Computed values

At the DFT (PBEsol) level, Cu₂DySi₂ in I4/mmm (+2% uniaxial strain along [001]) shows a σ (uniaxial, tension positive) of 3.328 GPa.